trigonal SrCuZnGaSe2S2 (space group P3_1) by r2SCAN meta-GGA => unit cell volume 548.6 Å³, number of atoms in the cell 24